compound & symmetry & case & theory & remark & result & experiment \\
\hline
c-boron monophosphide & - & conduction-band electrons & PBEsol on HSE06 bands & The power factor isn't converged with the carriers' mesh of wavevectors & density of states mass of all valleys at 300 K 1.3 m_e; effective density of states at 300 K 3.7 ×10¹⁹ per cm³; modelled Seebeck coefficient at 1e18 per cm3 at 300 K -460 μV/K; modelled highest power factor at 300 K 240 μW/(cm K²); electronic permittivity 8.30; static permittivity 8.4 & - \\
IrPd3Pt12 & P4/mmm, no. 123 & - & r²SCAN & - & reflectance (450 nm) 73 %; reflectance (550 nm) 77 %; reflectance (633 nm) 79 %; reflectance (650 nm) 79 % & - \\
Li2ZnSnSe2S2 & P21, no. 4 & - & r²SCAN & - & volume 23.1 Å³ per atom & - \\
ScPt2In & P4/mmm, no. 123 & - & r²SCAN & - & states at the Fermi level per eV per atom of its element (Sc 3d) 0.49; states at the Fermi level per eV per atom of its element (Pt 5d) 0.24; states at the Fermi level per eV per atom of its element (In 5s) 0.094; states at the Fermi level per eV per atom of its element (In 5p) 0.35 & - \\
double perovskite LiLa2RuO6 & - & - & SevenNet-l3i5 (machine-learned potential) & not the ground state & formation energy -2.44 eV per atom & - \\
CaLa4Te5 & I4/mmm, no. 139 & - & r2SCAN+rVV10 & - & bulk modulus 57 GPa & - \\
(111)-oriented cuprite red copper oxide surface & - & - & r²SCAN & - & surface energy 0.83 J/m² & - \\
rock-salt zirconium(III) nitride & - & - & rev-vdW-DF2 & - & bulk modulus 260 GPa & bulk modulus 249 GPa (cubic rocksalt) \\